Within r2SCAN+rVV10, I6Pu2Y (space group C2/m, no. 12) is found to have a net magnetic moment μ of 1.4 μ_B/atom.